hexagonal YAgSi (10$\bar{1}$0) (#189), 12.0 Å film / DFT-PBEsol (remark: doubtful) / electronic density of states near the Fermi level (within about 0.2 eV) 0.275 states/eV per atom
trigonal ScGaN$_{2}$ (#156), +2% biaxial strain in the (0001) plane, other dimensions held / DFT-PBEsol / avg. NN distance r$_{NN}$ 2.008 Å / minimum distance from Ga to its nearest neighbors 1.961 Å / longest Ga bond length in the first coordination shell 2.049 Å
orthorhombic In$_{2}$GeI$_{4}$ (#55) / DFT-HSE06 / calculated band gap E$_{g}$ 2.10 eV
trigonal LuInGa$_{2}$O$_{6}$ (#164), on the lattice of ScInGa2O6 / DFT-PBEsol / static dielectric constant 14.4
ZnSiN2 (P3m1), at 3 GPa / DFT-PBEsol / orientationally averaged effective hole mass (harmonic average) 0.646 mₑ
CrWCl6 (Pmma) / r2SCAN+U+rVV10 / volume per atom 24.3 Å³/atom
trigonal In$_{2}$GaN$_{3}$ (#164) / DFT-HSE06 / calculated direct gap E$_{g}$,dir 1.732 eV
cubic CuPt$_{3}$O$_{4}$ (#223) / DFT-r2SCAN / formation energy from the elements -0.44 eV atom⁻¹